Simulation summary

Calculations on triclinic C<sub>13</sub>H<sub>14</sub>ClN<sub>3</sub>O<sub>3</sub>Pt (P-1, #2) with r²SCAN+rVV10 yield a nearest neighbours (H–O) of 0.97 Å, a nearest neighbours (N–H) of 1.04 Å, a nearest neighbours (H–C) of 1.08 Å, a nearest neighbours (N–C) of 1.30 Å, a nearest neighbours (C–O) of 1.33 Å and a nearest neighbours (C–C) of 1.37 Å.
With r²SCAN, we obtain for orthorhombic HfFeSi<sub>2</sub> (Immm, #71) an elastic constant (C44) of 126 GPa, an elastic constant (C55) of 102 GPa and an elastic constant (C66) of 107 GPa.
Calculations on monolayer SnSe2 on Pd(111) with r²SCAN+rVV10 with HSE06 band edges (remark: this method failed a lab check: a barrier's change between two contacts, against spectra) yield an electron barrier of 0.179 eV and a hole barrier of 1.256 eV.
Calculations on the (100) surface of CdAlSbTe (Pmn21) (against: Si) with HSE06, as a correction to r²SCAN+rVV10 yield a surface ionisation energy by HSE06 of 5.41 eV and a surface electron affinity by HSE06 of 3.57 eV.
Calculations on rhombohedral ordered Cd<sub>0.8</sub>Zn<sub>0.2</sub>Te (R3m, #160) with r²SCAN+rVV10 yield a gap slope with pressure of 64.1 meV/GPa, a computed gap slope with log volume of -2.79 eV, a computed least direct gap slope with log volume of -2.79 eV and a hydrostatic bulk modulus of 43.6 GPa.
Calculations on the (10-10) face of hexagonal La<sub>3</sub>FeAl<sub>3</sub>Si<sub>2</sub> (P-62m, #189) (18.3 Å slab) with GGA-PBEsol yield a work function of 2.97 eV.
With r²SCAN+rVV10, we obtain for orthorhombic ordered ZrSe<sub>1.5</sub>S<sub>0.5</sub> (Pmn2<sub>1</sub>, #31) a rms displacement at 298 K (Zr, a) of 0.083 Å, a rms displacement at 298 K (Zr, b) of 0.087 Å, a rms displacement at 298 K (Zr, c) of 0.126 Å, a rms displacement at 298 K (Se, a) of 0.088 Å, a rms displacement at 298 K (Se, b) of 0.095 Å and a rms displacement at 298 K (Se, c) of 0.095 Å.
Calculations on monoclinic Mg<sub>2</sub>V<sub>3</sub>O<sub>8</sub> (C2/m, #12) with r²SCAN+U yield an electrons per atom (filled shells, V 3d) of 2.9, a band centre from the valence band top (filled shells, V 3d) of -3.71 eV, an electrons per atom (filled shells, O 2p) of 5.0 and a band centre from the valence band top (filled shells, O 2p) of -3.93 eV.
Calculations on trigonal AgZnRuF<sub>6</sub> (P-31c, #163) with r²SCAN shifted to the HSE06 gap yield a refractive index at 589 nm (across c) of 1.68 and a refractive index at 589 nm (along c) of 1.63.
With r²SCAN+rVV10, we obtain for the 155Gd nuclear gamma resonance (NGR) spectrum of orthorhombic BaGd<sub>2</sub>S<sub>4</sub> (Pnma, #62) a mean isomer shift against a source in SmPd3 of 0.50 mm/s.
With r²SCAN+rVV10, we obtain for glassy Sb–Se (59 at.% Sb and 41 at.% Se) (remark: a learned potential made the glass) a density of 5.546 g/cm³, a Young's modulus of 22.497 GPa, a mean coordination of 2.733, a mean bond length of 2.745 Å and a formation energy of -0.064 eV/atom.
Calculations on monoclinic lithium metaborate (P2<sub>1</sub>/c, #14) with r²SCAN yield a formation energy of -2.55 eV/atom. As measured, it has a formation enthalpy of -1032.2 kJ/mol (298.15 K).
With the study of adsorption in HSE06+D4 (starting from r²SCAN+rVV10's structures), we obtain for the (10-10) face of hexagonal BaCu<sub>2</sub>Zn<sub>3</sub> (P6/mmm, #191) an adsorption energy of H by HSE06+D4 of -0.444 eV.
Calculations on hexagonal HoPdSn (P-62m, #189) with r²SCAN yield a unscreened plasma energy of free electrons of 3.13 eV, a least unscreened plasma energy over polarisations of 2.63 eV, a lowest plasmon of 14.17 eV, a plasmonic quality −ε1/ε2 at 633 nm of 0.10, a sunlight absorbed by an opaque piece of 47 % and a daylight through a 10 nm film of 29 %.
Calculations on ErCo2B2 (I4/mmm) with r²SCAN yield a field gradient Vzz (Co) of 1.27 ×10²¹ V/m², a field gradient's asymmetry (Co) of 0.00, a quadrupole coupling size (Co) of 12.9 MHz, a highest NQR line (Co) of 2.77 MHz, a field gradient Vzz (B) of 1.01 ×10²¹ V/m² and a field gradient's asymmetry (B) of 0.00.
With PET-OMat-S (machine-learned potential), we obtain for Sc4Ti4SiGe3 (I4mm) a formation energy of -0.71 eV/atom.